First-principles data

Crystal  Symmetry  Theory  Result
LaPd6ThSe4S4  No. 195  DFT (r2SCAN)  cell volume (16 atoms) 331.4 Å³
CaMgCu2As2  No. 164  DFT-PBE  cell volume (6 atoms) 111.0 Å³
AcGaAlH  No. 156  DFT (r2SCAN)  cell volume (Z = 1) 79.64 Å³
HgGa4P4Te  No. 160  PET-OMat-S (machine-learned potential)  cell volume (hexagonal axes, 30 atoms) 698.1 Å³; volume per atom 23.27 Å³
LiNi3AlO5  No. 12  r2SCAN+U  cell volume 348.0 Å³; number of formula units Z 4
YAlSe2  No. 166  r2SCAN+rVV10  cell volume (hexagonal axes) 310.2 Å³; number of formula units Z 3
Mg3SeTe2  No. 156  DFT-PBEsol  cell volume 369.9 Å³; number of atoms in the cell 12
Ba2MnO3  No. 71  r2SCAN+rVV10  cell volume 203.2 Å³; number of formula units Z 2
CoCd2  Fddd  RPBE  cell volume 904.6 Å³; number of formula units Z 16
monoclinic HfO2  P21/c  DFT (r2SCAN)  cell volume 136.6 Å³; number of atoms in the cell 12
Li2CdSi  No. 51  DFT (r2SCAN)  cell volume (Z = 2) 128.2 Å³; volume per atom 16.03 Å³
CuNiRh2F12  No. 2  PET-OMat-S (machine-learned potential)  cell volume 199.6 Å³; number of formula units Z 1; volume per atom 12.47 Å³